DFT results

formula & symmetry & case & method & remark & result \\
\hline
HoHg(100) [Pm$\bar{3}$m]/LaN(100) [Fm$\bar{3}$m] junction & - & - & r2SCAN+rVV10 & - & shortest interatomic distance across the interface 2.19 angstrom; interface dipole 1.08 eV \\
tetragonal ordered InP$_{0.8}$Sb$_{0.2}$ & I$\bar{4}$, no. 82 & - & PET-OMat-S (machine-learned potential) & - & V/N 28 Å³/atom \\
Mg0.378Zn0.622Te & F-43m & random alloy & hybrid DFT (HSE06) & - & calculated band gap including spin-orbit coupling 2.31 eV; calculated bowing constant of the band gap 0.52 eV \\
hexagonal GaNiSm$_{3}$S$_{7}$ & P6$_{3}$, no. 173 & - & DFT (r2SCAN) & - & maximum sphere-projected spin moment m$_{s}$ without 4f moments 1.38 μB; average spin splitting within 1 eV below the valence band maximum 0.022 eV; avg. spin splitting (CBM to CBM + 1 eV) 0.010 eV; energy difference E$_{non}$-AM − E$_{AM}$ between the most stable non-altermagnetic and altermagnetic orders -0.1 meV per magnetic atom \\
tetragonal Au$_{2}$EuGe$_{2}$ & I4/mmm, no. 139 & (100) slab, slab thickness = 4.4 Å & DFT (r2SCAN) & doubtful: it includes the strain energy of another functional's geometry & surface energy 0.9 J/m^2 \\
cubic GaCuRhZr & F$\bar{4}$3m, no. 216 & - & DFT (r2SCAN) & - & interband imaginary permittivity ε″ at 0.5 eV 33; interband imaginary permittivity ε″ at 0.75 eV 8.8; interband imaginary permittivity ε″ at 1 eV 12; interband imaginary permittivity ε″ at 1.25 eV 39; interband imaginary permittivity ε″ at 1.5 eV 20; interband imaginary permittivity ε″ at 2 eV 9.8 \\
CoFe2F8 & I-42m & - & r2SCAN+U & - & Néel temperature 209 K; magnetic transition temperature (MFA) 302 K; Curie–Weiss θ -333 K; bandwidth of spin-wave excitations 39 meV; maximum spin wave speed c$_{max}$ 13 km s⁻¹; slowest magnon speed 9.2 km s⁻¹ \\
hexagonal Hg$_{2}$Na & P6/mmm, no. 191 & - & DFT (r2SCAN) & - & electron occupation of the 5d subshell per mercury atom 10; mean energy of the filled mercury 5d states measured from the Fermi level -7.47 eV \\
trigonal La$_{2}$PbI$_{2}$ & P$\bar{3}$m1, no. 164 & - & r2SCAN+rVV10 & - & E$_{f}$ -1.4 eV per atom \\
orthorhombic ordered CdSe$_{0.5}$Te$_{0.5}$ & Pmc2$_{1}$, no. 26 & (110) slab, slab thickness = 11.5 Å & hybrid DFT (HSE06) & - & calculated band gap E$_{g}$ 2.0 eV \\
Tl3Al7S12 & P21 & - & DFT (r2SCAN) & - & B$_{0}$ 25 GPa \\
tetragonal Rh$_{2}$ScGe & P4/mmm, no. 123 & - & DFT (r2SCAN) & - & real dielectric function ε$_{1}$(633 nm) 8.4; dielectric loss factor ε″ at 633 nm wavelength 20 \\